Crystal  Symmetry  Method  Result
InGaSiTe₄  I4̄, no. 82  r²SCAN  unit cell volume (Z = 2) 486.8 Å³
Zr6Mo3W  Amm2  r²SCAN  volume of the conventional unit cell (20 atoms) 394.4 Å³; volume per atom 19.72 Å³
ordered KLi₂As₀.₅Sb₀.₅  Pmm2, no. 25  r2SCAN+SOC  conventional cell volume 203.6 Å³; number of atoms in the cell 8
TiGeO₄  Cmcm, no. 63  r²SCAN  cell volume 278.4 Å³; number of atoms in the cell 24
Sc4In2N3  R-3m  r²SCAN  unit cell volume (hexagonal axes) 417.1 Å³; number of formula units Z 3
CuZnH2  P4/mmm  PET-OMAD-S (machine-learned potential)  volume of the unit cell (Z = 1) 32.59 Å³
CuNi₃O₄  I4/mmm, no. 139  r2SCAN+U  cell volume V 146.7 Å³; number of formula units Z 2; volume per atom 9.170 Å³
Ti₃WAl₂  P4/mmm, no. 123  vdW-DF3-opt2  unit-cell volume 95.74 Å³; number of atoms in the cell 6; volume per atom 15.96 Å³